Calculated properties

compound; space group; method; remark; result
Hf2 O1 Zr1; Cc, No. 9; LDA; -; "volume of the unit cell 263.3 Å³; number of formula units Z 4"
In2 Ni1 Pd1; Fm-3m, No. 225; HSE12s; -; "unit cell volume (Z = 4) 260.9 Å³; volume per atom 16.31 Å³"
Cl1 H6 I1 O2; R3m, No. 160; optB88-vdW; doubtful: it relaxed to a cell whose proportions differ from the given one's by over 8%; "unit cell volume (hexagonal axes) 383.5 Å³; number of atoms in the cell 30; volume per atom 12.78 Å³"
Nb2Zn; I4/mcm; r2SCAN; -; unit cell volume (Z = 4) 200.7 Å³
fluorite-type LaH2; -; r2SCAN; -; "conventional cell volume (12 atoms) 181.9 Å³; volume per atom 15.16 Å³"
Fe2 Ni1 Pt1; P4mm, No. 99; PBEsol; -; volume of the conventional unit cell (Z = 3) 146.1 Å³
Hf1 La2 Mg1 O6; R3, No. 146; r2SCAN; doubtful; "cell volume V (hexagonal axes) 392.1 Å³; number of formula units Z 3"
Mg2GaCr3S8; R-3m; r2SCAN; -; "unit cell volume (hexagonal axes) 798.8 Å³; number of atoms in the cell 42"
ScInSi2O7; C2; PBE; -; "unit cell volume 266.4 Å³; number of atoms in the cell 22"
Co1 Pd1 Te4; P2/m, No. 10; PET-OMat-S (machine-learned potential); -; "volume of the unit cell 146.2 Å³; number of atoms in the cell 6"
Ni1 P1 Rh1; P4/nmm, No. 129; TM; -; "volume of the unit cell 70.25 Å³; number of atoms in the cell 6"
Ir5 Si2 Y1; Immm, No. 71; r2SCAN; -; conventional cell volume (Z = 2) 251.8 Å³
Na1 O3 Rb1 Si1; P2_1, No. 4; r2SCAN; -; unit cell volume (24 atoms) 362.2 Å³
Mo3 O8 Rb1; P-3m1, No. 164; r2SCAN; -; unit cell volume (12 atoms) 217.0 Å³
K1 O2 Y1; R-3m, No. 166; PBEsol; -; conventional cell volume (hexagonal axes, 12 atoms) 188.9 Å³
Ba1 Hg2 Se7 Si2; Pc, No. 7; PBEsol; -; unit-cell volume (Z = 2) 691.3 Å³